Computed values

Task: estimate the DFT-r2SCAN result for Ca$_{4}$Ag$_{5}$Au$_{2}$ (P2/m).
Answer: L* value 84, a* value 1, b* (CIELAB color) 4 and C* value in CIELAB color space 4

Task: estimate the DFT-r2SCAN result for TiW (P2$_{1}$/m).
Answer: L* value 77, a* value 2, b* (CIELAB color) 2 and C* value in CIELAB color space 3

Task: estimate the DFT-r2SCAN result for TiNiP$_{2}$ (P4/nmm).
Answer: L* value 81, a* value 0.00, b* (CIELAB color) 1 and C* value in CIELAB color space 1

Q: What does DFT-r2SCAN give for Sc$_{2}$NbZn (P4/mmm)?
A: The L* value is 78, the a* value is 2, the b* (CIELAB color) is 4 and the C* value in CIELAB color space is 4.

Task: estimate the DFT-r2SCAN result for Co3Cu2Ga8 (Cmmm).
Answer: L* value 75, a* value 1, b* (CIELAB color) -3 and C* value in CIELAB color space 3

Task: estimate the r2SCAN+rVV10 result for Ba3Au4Bi2 (C2/m).
Answer: L* value 76, a* value -7, b* (CIELAB color) 10 and C* value in CIELAB color space 12

Task: estimate the DFT-r2SCAN result for Y$_{2}$MgZn$_{3}$ (P$\bar{3}$m1).
Answer: L* value 78, a* value 1, b* (CIELAB color) -1 and C* value in CIELAB color space 1

Q: What does DFT-r2SCAN give for CaYZn$_{10}$ (Pmmm)?
A: The L* value is 80, the a* value is 1, the b* (CIELAB color) is -2 and the C* value in CIELAB color space is 2.

Q: What does DFT-r2SCAN give for EuPb$_{3}$ (Pm$\bar{3}$m)?
A: The L* value is 91, the a* value is 1, the b* (CIELAB color) is 3 and the C* value in CIELAB color space is 3.

Task: estimate the DFT-r2SCAN result for Pd$_{2}$Pt$_{8}$Sb (C2/m).
Answer: L* value 86, a* value 0.00, b* (CIELAB color) 4 and C* value in CIELAB color space 4

Q: What does DFT-r2SCAN give for SrYRu$_{2}$Si$_{2}$ (P4mm)?
A: The L* value is 70, the a* value is -1, the b* (CIELAB color) is 4 and the C* value in CIELAB color space is 4.

Q: What does DFT-r2SCAN give for Co$_{3}$Ni (P4/mmm)?
A: The L* value is 83, the a* value is 3, the b* (CIELAB color) is 1 and the C* value in CIELAB color space is 3.

Task: estimate the DFT-r2SCAN result for MgAg2Ga3 (Cmmm).
Answer: L* value 93, a* value 1, b* (CIELAB color) 5 and C* value in CIELAB color space 5

Q: What does DFT-r2SCAN give for Ta2Nb3Mo3 (Immm)?
A: The L* value is 81, the a* value is 2, the b* (CIELAB color) is 1 and the C* value in CIELAB color space is 2.

Q: What does DFT-r2SCAN give for Hf$_{2}$NiRh (P2$_{1}$/m)?
A: The L* value is 79, the a* value is 0.00, the b* (CIELAB color) is 6 and the C* value in CIELAB color space is 6.

Q: What does DFT-r2SCAN give for HfZrRh (Cmcm)?
A: The L* value is 80, the a* value is -2, the b* (CIELAB color) is 4 and the C* value in CIELAB color space is 5.

Task: estimate the DFT-r2SCAN result for Ba$_{3}$Al$_{3}$Si$_{2}$ (Cmcm).
Answer: L* value 71, a* value 1, b* (CIELAB color) 1 and C* value in CIELAB color space 1

Task: estimate the DFT-r2SCAN result for Mo3IrB3 (Cmcm).
Answer: L* value 82, a* value 1, b* (CIELAB color) 5 and C* value in CIELAB color space 6

Task: estimate the r2SCAN+rVV10 result for YIrBi (F$\bar{4}$3m).
Answer: L* value 67, a* value 8, b* (CIELAB color) -9 and C* value in CIELAB color space 12

Task: estimate the DFT-r2SCAN result for HoNiGe$_{2}$ (Cmcm).
Answer: L* value 75, a* value 2, b* (CIELAB color) 0.00 and C* value in CIELAB color space 2

Q: What does DFT-r2SCAN give for Ca2RhPt3Al4 (P-4m2)?
A: The L* value is 83, the a* value is 1, the b* (CIELAB color) is 4 and the C* value in CIELAB color space is 4.

Q: What does DFT-r2SCAN give for LaRh2Ga9 (P6/mmm)?
A: The L* value is 84, the a* value is 0.00, the b* (CIELAB color) is -1 and the C* value in CIELAB color space is 1.

Task: estimate the DFT-r2SCAN result for Sc2NiPt2 (Immm).
Answer: L* value 78, a* value 2, b* (CIELAB color) 6 and C* value in CIELAB color space 6

Task: estimate the DFT-r2SCAN result for Sc2PdZn (Fm-3m).
Answer: L* value 64, a* value 16, b* (CIELAB color) 2 and C* value in CIELAB color space 16

Task: estimate the DFT-r2SCAN result for CaAu$_{6}$In$_{2}$ (C2/m).
Answer: L* value 87, a* value 0.00, b* (CIELAB color) 3 and C* value in CIELAB color space 3

Task: estimate the r2SCAN+rVV10 result for Ca$_{2}$LaIr (Cmcm).
Answer: L* value 75, a* value 2, b* (CIELAB color) 5 and C* value in CIELAB color space 6

Q: What does DFT-r2SCAN give for HfRhPtAl (I$\bar{4}$m2)?
A: The L* value is 79, the a* value is -4, the b* (CIELAB color) is 4 and the C* value in CIELAB color space is 5.

Task: estimate the DFT-r2SCAN result for Ge3Se4 (C2/m).
Answer: L* value 71, a* value -1, b* (CIELAB color) -2 and C* value in CIELAB color space 2

Task: estimate the DFT-r2SCAN result for NpFe$_{2}$Si$_{2}$ (I4/mmm).
Answer: L* value 74, a* value 3, b* (CIELAB color) 2 and C* value in CIELAB color space 4

Q: What does DFT-r2SCAN give for V$_{2}$MoAl (P4/mmm)?
A: The L* value is 82, the a* value is 2, the b* (CIELAB color) is 5 and the C* value in CIELAB color space is 5.

Q: What does DFT-r2SCAN give for BaAu$_{6}$Ge$_{2}$ (P4/mmm)?
A: The L* value is 82, the a* value is -2, the b* (CIELAB color) is 0.00 and the C* value in CIELAB color space is 2.

Task: estimate the DFT-r2SCAN result for LaMgPt$_{2}$Si$_{2}$ (P$\bar{3}$m1).
Answer: L* value 71, a* value 1, b* (CIELAB color) 2 and C* value in CIELAB color space 2